Calculated properties

Within PET-MAD-S 1.6 (machine-learned potential), MgIn2Se4 in I-42m is found to have a conventional cell volume (14 atoms) of 401.5 Å³ and a volume per atom of 28.68 Å³.
Within GGA-PBEsol, CuAlTe2 in #160 is found to have a volume of the conventional unit cell (hexagonal axes) of 323.4 Å³ and a number of formula units Z of 3.